Calculations on Cs₂CdGe₃Se₈ (P2₁2₁2₁) with r²SCAN+D4 yield a calculated bandgap of 1.92 eV. In experiments on it, the band gap is 2.49 eV (orthorhombic).

Calculations on C₁₇H₁₃ClFNO₃ (P1̄) with r²SCAN+rVV10 shifted to the HSE06 gap yield a photon energy at which the direct absorption coefficient reaches 1 μm⁻¹ of 3.14 eV, a calculated onset energy in excess of the band gap Eg of 0.25 eV, a photon energy at which the direct absorption coefficient reaches 10 μm⁻¹ of 4.18 eV, an optical absorption coefficient for vertical transitions at a wavelength of 589 nm of 0.00 per μm and a theoretical maximum power conversion efficiency of a 0.5 μm thick solar cell from direct absorption of 1.9 %.

With DFT-r2SCAN, we obtain for C14 YOs₂ a CIELAB lightness L* of 83, a color coordinate a* of 3, a b* (CIELAB color) of 3 and a chroma (C*ab) of 4.

With DFT-r2SCAN, we obtain for the La-Ni-Zn compound La₆NiZn₅ (Immm) an interband ε2 at 0.5 eV of 84, an interband ε2 at 0.75 eV of 40, an interband ε2 at 1 eV of 29, an interband ε2 at 1.25 eV of 29, an interband ε2 at 1.5 eV of 25 and an interband ε2 at 2 eV of 21.

With r²SCAN+rVV10, we obtain for Rb4La3BiS8 (R-3m) a formation energy from the elements of -1.88 eV per atom.

With DFT-r2SCAN, we obtain for the Ta-Ni-Au compound TaNiAu₂ (P4mm) a reflectivity (450 nm) of 44 %, a reflectivity (550 nm) of 60 %, a reflectivity (633 nm) of 67 % and a reflectivity (650 nm) of 68 %.

Calculations on Si on the P site in zinc-blende boron phosphide (F4̄3m) (at the chemical potential limit most favorable to the defect) with r²SCAN with HSE06 band edges yield a defect formation energy at the valence band maximum (q = 0) of 1.55 eV and a defect formation energy at the valence band maximum (q = -1) of 1.76 eV.

Calculations on the Co-Ru-Ir compound CoRuIr (Cmcm) with DFT-r2SCAN yield a Co 3d orbital occupancy per atom of 7.7, a normalized first moment of the occupied Co 3d projected density of states about EF of -2.70 eV, a Ru 4d orbital occupancy per atom of 7.2, a normalized first moment of the occupied Ru 4d projected density of states about EF of -3.43 eV, an Ir 5d orbital occupancy per atom of 7.8 and a normalized first moment of the occupied Ir 5d projected density of states about EF of -4.01 eV.

With DFT-r2SCAN, we obtain for MgAl(HPO4)(PO4)·2H2O (P21) a vibrational free energy at 50 K of 151 meV/atom, a vibrational free energy at 100 K of 150 meV/atom, a vibrational free energy at 200 K of 144 meV/atom, a vibrational free energy at 298 K of 133 meV/atom, a vibrational free energy at 600 K of 72 meV/atom and a vibrational free energy at 1000 K of -54 meV/atom.

Calculations on interstitial Si in KSi2P3 (C2/c) with r²SCAN with HSE06 band edges yield a trap level Et − Ev (2+/+) of 1.12 eV, a trap depth Ec − Et (2+/+) of 0.56 eV, a trap level Et − Ev (+/0) of 1.28 eV and a trap depth Ec − Et (+/0) of 0.40 eV.

Calculations on TaO2F (Cc) with DFT-r2SCAN yield an electron Fröhlich parameter αe of 3.05, a binding energy of the electron polaron of 260 meV, a polaronic electron mass of 1.7 m_0 and an average longitudinal optical (LO) phonon energy of 80 meV.

With r²SCAN+U, we obtain for YNi₂SbO₆ (R3) (calculated at 600 K) a κph of 4.3 W/(m K), an isotopically pure κph of 4.3 W/(m K), a κL at 100 nm grain size of 3.1 W/(m K), a thermal diffusivity α (lattice only) of 1.3 mm²/s, a CV/V of 3.34 MJ/(m³ K) and a heat-capacity-weighted anharmonic phonon linewidth as a percentage of frequency of 3.7.

With DFT-r2SCAN, we obtain for TiCoC (titanium cobalt carbide) (P6̄2m) a resistivity–mean free path product along the worst axis of 31.6 ×10⁻¹⁶ Ω m².

Calculations on the Ca-Ag-Ga compound CaAg₇Ga₅ (Imm2) with DFT-r2SCAN yield a density of states at the Fermi energy of 0.30 per eV per atom.

With DFT-r2SCAN, we obtain for Sr₃RuO₆ (strontium ruthenium oxide) (R3̄) a Sr root mean square displacement (1D RMSD) at 298 K of 0.087 Å, a Ru root mean square displacement (1D RMSD) at 298 K of 0.070 Å and an O root mean square displacement (1D RMSD) at 298 K of 0.095 Å.

With DFT-r2SCAN, we obtain for HfTi3Si4 (Pm) a calculated band gap with SOC of 0.00 eV.

With Boltzmann equation in the hybrid HSE06, with Hg's mass set to 112.4, we obtain for ordered Mg₀.₈Hg₀.₂S (R3m) (temperature: 300, mass of: Hg, mass: 112.4) an average lattice thermal conductivity at 300 K from the Boltzmann transport equation (HSE06, mass of one element changed) of 8.47 W/(m K), a lattice thermal conductivity along the most conductive direction at 300 K from the Boltzmann transport equation (HSE06, atomic mass of one element changed) of 11.44 W/(m K), a smallest principal value of the HSE06 BTE lattice thermal conductivity tensor at 300 K with the mass of one element artificially altered of 2.52 W/(m K), a ratio of maximum to minimum directional lattice thermal conductivity at 300 K from the Boltzmann transport equation with HSE06 and a modified atomic mass for one element of 4.54, an average isotopically pure lattice thermal conductivity at 300 K (BTE, HSE06, atomic mass of one element changed) of 8.77 W/(m K) and an average phonon linewidth-to-frequency ratio at 300 K from the HSE06 Boltzmann transport equation with the mass of one element altered of 1.75 %.

With DFT-r2SCAN, we obtain for YOsH5 (Cmcm) a hole effective mass along the c axis of 0.53 m_0, a hole mass along the a-axis of 4.6 m_0 and an effective hole mass parallel to b of 18 m_0.

Calculations on Y2N (P-3m1) with r²SCAN+rVV10 yield an Y 4d projected DOS at the Fermi level (states/eV per Y atom) of 0.57 and a N 2p projected DOS at the Fermi level (states/eV per N atom) of 0.058.

With DFT-r2SCAN, we obtain for the Ca-Sc-Au-In compound CaSc₂Au₄In (R3̄m) a density of states at the Fermi energy of 0.36 per eV per atom.

Calculations on Cd₂Pb₃S₃Se₂ (R3̄m) (in the Mg₂Pb₃S₃Se₂ lattice) with DFT-HSE06 yield a calculated minimum vertical band gap of 1.317 eV and a 50th-percentile optical transition energy of 3.821 eV.

With r²SCAN+rVV10, we obtain for LiIn₂SnBr₅ (lithium indium tin bromide) (Cmc2₁) a V/N of 30.5 A^3/atom.

With DFT-r2SCAN, we obtain for Li₄NBr (R3̄m) a DOS effective mass md* of the conduction band of 0.90 m_0, a Nc at 300 K of 2.1e+19 cm⁻³, an energy separation between the two lowest conduction bands of 2.46 eV, a mh* of 1.5 m_0, a hole DOS mass mdh of 4.3 m_0 and an effective valence band density of states (300 K) of 2.3e+20 cm⁻³.

With DFT-HSE06, we obtain for ordered SrScIn₀.₇₅Ga₀.₂₅ (I4mm) a lowest q = 0 optical phonon frequency ν_opt (minus sign if imaginary) of 62.17 1/cm.

Calculations on Ti₂CuSb₃ (titanium copper antimonide) (P4̄m2) with DFT-r2SCAN yield an average Bader charge of Ti of 1.29 e, an average Bader charge of Cu of -0.28 e and an average Bader charge of Sb of -0.77 e.

With DFT-r2SCAN, we obtain for the La-Rh-Al compound La₂Rh₂Al (C2/c) an electric field gradient Vzz at La of -10.9 ×10²¹ V/m², an EFG asymmetry (La) of 0.85, a magnitude of the La quadrupole coupling constant of 54.1 MHz, a frequency of the uppermost La NQR line of 10.7 MHz, an electric field gradient Vzz at Rh of 13.6 ×10²¹ V/m² and an EFG asymmetry (Rh) of 0.69.

With DFT-r2SCAN, we obtain for Zr₂Ti₃N₆ (zirconium titanium nitride) (C2/m) a V/N of 11.2 A^3/atom.

With DFT-r2SCAN, we obtain for Mg₂Pd₃P (magnesium palladium phosphide) (R3̄m) an average Bader charge of Mg of 1.59 e, an average Bader charge of Pd of -0.91 e and an average Bader charge of P of -0.44 e.

Calculations on VTi₂Si₂C₅ (P3m1) (in the NbTi₂Si₂C₅ lattice) with DFT-HSE06 yield a magnetization M of 0.10 μB/atom.

With r²SCAN and HSE06, we obtain for Cu2VO3(AsO4) (Cm) (remark: signs depend on the cell's orientation) a piezoelectric stress coefficient e11 of 1.27 C m⁻², a piezoelectric stress coefficient e12 of 0.23 C m⁻², a piezoelectric stress coefficient e13 of 0.13 C m⁻², a piezoelectric stress coefficient e15 of -0.31 C m⁻², a piezoelectric stress coefficient e24 of -0.18 C m⁻² and a piezoelectric stress coefficient e26 of 0.00 C m⁻².

Calculations on RbHoSe₄ (rubidium holmium selenide) (P4/nbm) with r²SCAN+rVV10 yield a ΔE(VB1–VB2) of 0.76 eV.

With HSE06 with spin–orbit coupling, we obtain for holes in As₂Te₅ (C2/m) a maximum PF/τ at 300 K of 5.5 ×10¹⁰ W/(m K² s), a maximum PF/τ at 600 K of 15 ×10¹⁰ W/(m K² s) and a maximum PF/τ at 900 K of 23 ×10¹⁰ W/(m K² s).